Computed values

r²SCAN+rVV10 gives Ag2MgCl5 (C2/m) an absorption of a small sphere in water (400 to 700 nm) of 7.5 μm²/μm³ and an absorption of a small sphere in water (700 to 1350 nm) of 17 μm²/μm³.
r2SCAN predicts that a Dy2Mo3Si4(001) slab (No. 14) (half a plane of Mo termination above Dy) has a tensile surface stress averaged over directions of 2.2 N/m.
r²SCAN+rVV10 gives ZnTe(110) on top of AlInAs2(100) [zincblende (110)], fit 3 a work of separation of 0.54 J/m², a shortest distance across of 2.41 Å and an interface dipole of -0.17 eV.
r2SCAN predicts that PdAuZn2 (Pmma) has a mean Bader charge (Pd) of -0.46 e, a mean Bader charge (Au) of -0.64 e and a mean Bader charge (Zn) of 0.55 e.
MACE-MPA-0 (machine-learned potential) gives RuAl2 (No. 70) (-1% (100) biaxial strain) a lowest optical phonon at the zone centre (negative if imaginary) of 131.5 cm⁻¹.
PBEsol+D3 predicts that GaB3P4 (No. 38) (remark: doubtful: it includes the strain energy of another functional's geometry) has an energy of formation of -0.1 eV per atom.
r²SCAN+U predicts that Na2LiUBr6 (No. 14) has a site moments (U) of 2.78 μB.
LDA gives Ti2IrAl3 (No. 65) a calculated band gap of 0.0 eV.